When Mg6Ir7Al16 (Fm-3m) is calculated with r²SCAN, the states at the Fermi level per eV per atom of its element (Ir 5d) is 0.43 and the states at the Fermi level per eV per atom of its element (Al 3p) is 0.38.
We ran r²SCAN on PtInSi (P4/nmm) and found that its states at the Fermi level per eV per atom of its element (Pt 5d) is 0.15, its states at the Fermi level per eV per atom of its element (In 5s) is 0.049, its states at the Fermi level per eV per atom of its element (In 5p) is 0.28 and its states at the Fermi level per eV per atom of its element (Si 3p) is 0.27.
We ran r²SCAN on La7Ru2Ge2 (Imm2) and found that its states at the Fermi level per eV per atom of its element (La 5d) is 0.93, its states at the Fermi level per eV per atom of its element (La 4f) is 0.099, its states at the Fermi level per eV per atom of its element (Ru 4d) is 0.31, its states at the Fermi level per eV per atom of its element (Ge 4s) is 0.010 and its states at the Fermi level per eV per atom of its element (Ge 4p) is 0.22.
We ran r2SCAN+rVV10 on Tl2PtI5 (Fmmm) and found that its states at the Fermi level per eV per atom of its element (Tl 6s) is 0.002, its states at the Fermi level per eV per atom of its element (Tl 6p) is 0.002, its states at the Fermi level per eV per atom of its element (Pt 5d) is 0.16 and its states at the Fermi level per eV per atom of its element (I 5p) is 0.060.
When La4SbTe2S (P2/m) is calculated with r2SCAN+rVV10, the states at the Fermi level per eV per atom of its element (S 3p) is 0.034.
When rock salt PaP is calculated with r²SCAN, the states at the Fermi level per eV per atom of its element (Pa 6d) is 0.28, the states at the Fermi level per eV per atom of its element (Pa 5f) is 1.27 and the states at the Fermi level per eV per atom of its element (P 3p) is 0.024.
We ran r2SCAN+rVV10 on Bi3S4 (R-3m) and found that its states at the Fermi level per eV per atom of its element (Bi 6s) is 0.010, its states at the Fermi level per eV per atom of its element (Bi 6p) is 0.49 and its states at the Fermi level per eV per atom of its element (S 3p) is 0.11.
We ran r²SCAN on Y10Ge3As3 (P-62m) and found that its states at the Fermi level per eV per atom of its element (Y 4d) is 0.81, its states at the Fermi level per eV per atom of its element (Ge 4s) is 0.005, its states at the Fermi level per eV per atom of its element (Ge 4p) is 0.078, its states at the Fermi level per eV per atom of its element (As 4s) is 0.005 and its states at the Fermi level per eV per atom of its element (As 4p) is 0.055.
We ran r²SCAN on BaZnAm2S5 (I4/mcm) and found that its states at the Fermi level per eV per atom of its element (Ba 5d) is 0.043, its states at the Fermi level per eV per atom of its element (Zn 3d) is 0.013, its states at the Fermi level per eV per atom of its element (Am 6d) is 0.057, its states at the Fermi level per eV per atom of its element (Am 5f) is 1.88 and its states at the Fermi level per eV per atom of its element (S 3p) is 0.31.
When Zr6C3O2N (C2/m) is calculated with r²SCAN, the states at the Fermi level per eV per atom of its element (Zr 4d) is 0.43, the states at the Fermi level per eV per atom of its element (C 2p) is 0.066, the states at the Fermi level per eV per atom of its element (O 2p) is 0.083 and the states at the Fermi level per eV per atom of its element (N 2p) is 0.093.
We ran r²SCAN on Pd15AuSn4 (P4/mmm) and found that its states at the Fermi level per eV per atom of its element (Pd 4d) is 0.63, its states at the Fermi level per eV per atom of its element (Au 5d) is 0.45, its states at the Fermi level per eV per atom of its element (Sn 5s) is 0.11 and its states at the Fermi level per eV per atom of its element (Sn 5p) is 0.26.
When Fe5Pd2Pt5 (C2/m) is calculated with r²SCAN, the states at the Fermi level per eV per atom of its element (Fe 3d) is 0.59, the states at the Fermi level per eV per atom of its element (Pd 4d) is 0.39 and the states at the Fermi level per eV per atom of its element (Pt 5d) is 0.35.
We ran r²SCAN on LaFeRuP2 (I-4m2) and found that its states at the Fermi level per eV per atom of its element (La 5d) is 0.85, its states at the Fermi level per eV per atom of its element (La 4f) is 0.14, its states at the Fermi level per eV per atom of its element (Fe 3d) is 1.23, its states at the Fermi level per eV per atom of its element (Ru 4d) is 0.52 and its states at the Fermi level per eV per atom of its element (P 3p) is 0.23.
When LaVNiP2 (I-4m2) is calculated with r²SCAN, the states at the Fermi level per eV per atom of its element (La 5d) is 0.41, the states at the Fermi level per eV per atom of its element (La 4f) is 0.069, the states at the Fermi level per eV per atom of its element (V 3d) is 0.50, the states at the Fermi level per eV per atom of its element (Ni 3d) is 0.27 and the states at the Fermi level per eV per atom of its element (P 3p) is 0.093.
We ran r²SCAN on Y2Ni3AuSi4 (P-4m2) and found that its states at the Fermi level per eV per atom of its element (Y 4d) is 0.48, its states at the Fermi level per eV per atom of its element (Ni 3d) is 0.38, its states at the Fermi level per eV per atom of its element (Au 5d) is 0.14 and its states at the Fermi level per eV per atom of its element (Si 3p) is 0.25.
We ran r²SCAN on Mg6In2Al (C2/c) and found that its states at the Fermi level per eV per atom of its element (In 5s) is 0.088, its states at the Fermi level per eV per atom of its element (In 5p) is 0.56 and its states at the Fermi level per eV per atom of its element (Al 3p) is 0.60.
When Ag4In3Sn (Pmm2) is calculated with r²SCAN, the states at the Fermi level per eV per atom of its element (Ag 4d) is 0.043, the states at the Fermi level per eV per atom of its element (In 5s) is 0.11, the states at the Fermi level per eV per atom of its element (In 5p) is 0.34, the states at the Fermi level per eV per atom of its element (Sn 5s) is 0.074 and the states at the Fermi level per eV per atom of its element (Sn 5p) is 0.43.
When Pd2PtSn8 (P-1) is calculated with r²SCAN, the states at the Fermi level per eV per atom of its element (Pd 4d) is 0.19, the states at the Fermi level per eV per atom of its element (Pt 5d) is 0.22, the states at the Fermi level per eV per atom of its element (Sn 5s) is 0.080 and the states at the Fermi level per eV per atom of its element (Sn 5p) is 0.46.
We ran r²SCAN on Pd2TiIn (Fm-3m) and found that its states at the Fermi level per eV per atom of its element (Pd 4d) is 0.39, its states at the Fermi level per eV per atom of its element (Ti 3d) is 1.93, its states at the Fermi level per eV per atom of its element (In 5s) is 0.031 and its states at the Fermi level per eV per atom of its element (In 5p) is 0.43.
When UFe3B2 (P6/mmm) is calculated with r²SCAN, the states at the Fermi level per eV per atom of its element (U 6d) is 0.18, the states at the Fermi level per eV per atom of its element (U 5f) is 0.77, the states at the Fermi level per eV per atom of its element (Fe 3d) is 0.83 and the states at the Fermi level per eV per atom of its element (B 2p) is 0.11.
We ran r²SCAN on ZrTi4Co (C2/m) and found that its states at the Fermi level per eV per atom of its element (Zr 4d) is 0.57, its states at the Fermi level per eV per atom of its element (Ti 3d) is 0.85 and its states at the Fermi level per eV per atom of its element (Co 3d) is 0.35.
We ran r2SCAN+rVV10 on NiAuGa2Te4 (I-4) and found that its states at the Fermi level per eV per atom of its element (Ni 3d) is 0.85, its states at the Fermi level per eV per atom of its element (Au 5d) is 0.058, its states at the Fermi level per eV per atom of its element (Ga 4s) is 0.025, its states at the Fermi level per eV per atom of its element (Ga 4p) is 0.027, its states at the Fermi level per eV per atom of its element (Te 5s) is 0.010 and its states at the Fermi level per eV per atom of its element (Te 5p) is 0.13.
We ran r2SCAN+U on double perovskite La2CuIrO6 (P-1) and found that its states at the Fermi level per eV per atom of its element (La 5d) is 0.009, its states at the Fermi level per eV per atom of its element (La 4f) is 0.005, its states at the Fermi level per eV per atom of its element (Cu 3d) is 0.015, its states at the Fermi level per eV per atom of its element (Ir 5d) is 0.34 and its states at the Fermi level per eV per atom of its element (O 2p) is 0.037.
When RbReCl6 (R-3) is calculated with r2SCAN+rVV10, the states at the Fermi level per eV per atom of its element (Re 5d) is 1.65 and the states at the Fermi level per eV per atom of its element (Cl 3p) is 0.27.